First-principles data

SrPdIn<sub>3</sub> (I4mm) by r2SCAN → mean Bader basin volume (Sr) 20.9 Å³, mean Bader basin volume (Pd) 26.4 Å³, mean Bader basin volume (In) 27.1 Å³
Mn<sub>7</sub>Sb<sub>10</sub>O<sub>18</sub>Br<sub>8</sub> (P-1) by HSE06 → calculated band gap 3.07 eV